First-principles data

r2SCAN gives NiGaO(PO4) (space group C2/m, no. 12) a unit cell volume of 373.1 Å³ and a number of formula units Z of 4. r2SCAN gives Ba3Zn2As2O2 (space group C2/m) a unit cell volume (18 atoms) of 403.4 Å³ and a volume per atom of 22.41 Å³.